Simulation summary

DFT-r2SCAN run on sillenite Bi₁₂AlO₂₀ finished: CIELAB lightness = 49, redness (a*) = -1, CIELAB yellow-blue coordinate b* = -5, metric chroma C*_ab = 5
DFT-HSE06 run on ZnBe₂S₃ (space group #43), Pm_Zn (remark: further charges may be stable; 4f levels left out) finished: donor level (+/0) above E_v = 3.47 eV, donor level (+/0) below E_c = 0.63 eV, acceptor level (0/-) above E_v = 3.99 eV, acceptor level (0/-) below E_c = 0.11 eV
DFT-r2SCAN run on Co₆₃Nb₂₀Ta₁₀Fe₇ metallic glass (remark: a learned potential made the glass; some cells are partly ordered) finished: specific mass = 9.95 g/cm³
r²SCAN+rVV10 run on C₂₄H₃₂N₆NiO₁₂ (space group #2) finished: hole effective mass along the c axis = 2.8 mₑ, effective mass of holes at 3° to the ac-plane normal = 14 mₑ
r²SCAN+rVV10 shifted to the HSE06 gap run on ZrGeTe₃Se (space group #36) finished: static refractive index n(0) = 3.53, optical dielectric constant = 12.4, real refractive index (589 nm) = 4.13, long-wavelength Δn = 0.590, 589 nm birefringence = 1.003, direct optical absorption onset E_onset at 1 μm⁻¹ = 1.23 eV
DFT-r2SCAN run on AgCu₅ (space group #123) finished: lowest q = 0 optical phonon frequency ν_opt (minus sign if imaginary) = 79.82 1/cm
DFT-HSE06 run on Li₂TiTeO₆ (space group #146), Ta_Ti, site fraction 1/4 (remark: doubtful: it includes the strain energy of another functional's geometry) finished: ΔE_sub = 1.26 eV
DFT-r2SCAN run on Mn₅Rh (space group #65) finished: net magnetization = 0.55 μB per atom
r²SCAN+rVV10 run on amorphous 53.2La₂O₃-19.8Al₂O₃-19.8TiO₂-7.2Nb₂O₅ (mol%) (remark: a learned potential made the glass; this method failed its lab check; its conductivities tend to be low) finished: thermal conductivity (Allen-Feldman, 300 K) = 0.753 W/m-K, heat diffusivity at 300 K = 0.343 mm²/s
DFT-r2SCAN run on YCo₂Zn₁₀ (space group #69) finished: plasma frequency = 4.14 eV, r.m.s. Fermi speed = 5.42 ×10⁵ m/s, ρ·λ = 17.0 ×10⁻¹⁶ Ω m², lowest Drude plasma frequency = 3.95 eV, maximum plasma energy ħω_p = 4.34 eV, resistivity–mean free path product along the best axis = 15.7 ×10⁻¹⁶ Ω m²
DFT-r2SCAN run on ZrNb₃B₄ (space group #25) finished: modulus of elasticity in shear = 189 GPa, Young's modulus E = 450 GPa, Poisson's coefficient ν = 0.19, volumetric mass density = 7.20 g/cm³, K = 243 GPa, elastic anisotropy (universal index) = 0.11
DFT-r2SCAN run on HfNbGaC (space group P-3m1) finished: DOS(E_F) = 0.28 per eV per atom
r²SCAN+U and HSE06 run on BaMoO3 (space group Cm) (remark: has imaginary modes) finished: optical dielectric constant = 8.10, n = 2.85, optical birefringence = 0.794, below-bandgap Fresnel reflectance = 0.230, α_el = 12.2 Å³ per formula unit, highest polar longitudinal optical phonon frequency = 695 1/cm
DFT-PBEsol run on In₃PAs₂ (space group #25) (remark: without LO-TO splitting) finished: highest optical phonon frequency at Γ = 315 1/cm
DFT-r2SCAN run on Ti3PdZn4 (space group Pmmn) finished: net magnetization = 0.00 μB per atom
r²SCAN+rVV10 with HSE06 band edges run on Ga(010) on CaTiO3(001) (orthorhombic perovskite structure) finished: Schottky barrier to the conduction band = 0.18 eV